Simulation summary

compound  symmetry  theory  remark  result
delafossite AgLuO2  -  r²SCAN  -  total spin moment 0.00 μB per formula unit
Bi2 La1 O6 Ru1  #146  GGA-PBEsol  another spin order may be lower  net magnetisation 1.0 μB per formula unit
S1 Se1 Tl2  #69  r2SCAN+rVV10  -  total spin moment 0.00 μB/formula unit
Hf1 Ni9 Ti2  #194  r²SCAN  -  net magnetic moment 0.00 μB per formula unit
Rb2Pd2Pt  C2/m  r²SCAN  -  total spin moment per formula unit 0.00 μB
Co1 O5 Sc1 Zr1  #55  r2SCAN+U  -  net magnetic moment 0.00 μB per formula unit
Bi5 Fe2 O12  #1  r2SCANh  -  total spin moment per formula unit 1.00 μB
Ca1 Co2 Y2  #166  GGA-PBEsol  the magnetic order is undecided  total magnetic moment 0.34 μB/formula unit
As3 Eu2 Zn2  #12  GGA-PBE  -  net moment per formula unit 13.84 μB
Ga2 S1 Se1  #164  r2SCAN+rVV10  -  magnetic moment per formula unit 0.00 μB
double perovskite Cs2AgFeBr6  -  HSE06  -  magnetic moment per formula unit 0.00 μB
CeAl2  Fd-3m  optB88-vdW  -  net moment 0.98 μB/formula unit
Cr2 F15 Lu3  #166  r2SCAN+U  the magnetic order is undecided  magnetic moment 0.00 μB/formula unit
I8 Li1 Na4 V1  #65  r2SCAN+U+rVV10  -  net moment per formula unit 0.00 μB
K1 Nb1 O6 Te1  #46  r²SCAN  -  total magnetic moment per formula unit 0.00 μB
P2 Sr1 Tc2  #139  r²SCAN  -  magnetic moment 0.86 μB per formula unit
CaSc5Pd6  Cmmm  r²SCAN  -  total spin moment 0.00 μB per formula unit
K1 Li1 Te1  #129  r2SCAN+rVV10  -  total spin moment per formula unit 0.00 μB
HfV2  I4122  r²SCAN  -  net moment per formula unit 0.00 μB
Al2 Os1 Pa1  #225  r²SCAN  -  net magnetisation 0.00 μB per formula unit
BaCoRuAs2  I-4m2  r²SCAN  -  magnetic moment 0.00 μB/formula unit
Al1 O1 Sc1 Y2  #123  r²SCAN  -  magnetic moment 0.00 μB/formula unit
Eu1 I3  #176  GGA-PBEsol  another spin order may be lower  total magnetic moment 6.02 μB/formula unit
Ga1 O4 V2  #13  r2SCAN+U+rVV10  -  magnetic moment 0.00 μB per formula unit
Cd1 F6 Mg1 Zn1  #102  HSEsol  -  magnetic moment per formula unit 0.00 μB
Cu2 Ge1 S3  #36  HSE06  -  magnetic moment per formula unit 0.00 μB
O2 Pu2 Se1  #164  TASK  -  net moment per formula unit 10.0 μB
Cu3 S2 Se2 Ta1  #35  r²SCAN  -  magnetic moment 0.00 μB/formula unit
As1 O16 Sb7 Zn4  #6  r2SCAN+rVV10  -  net moment 0.00 μB/formula unit
Pd1 Se1 Te1  #164  rev-vdW-DF2  -  magnetic moment per formula unit 0.00 μB
As1 Bi4 Sc5  #139  r2SCAN+rVV10  -  total magnetic moment 0.00 μB per formula unit
pyrochlore PbTiO3  -  HSE06  -  magnetic moment 0.00 μB/formula unit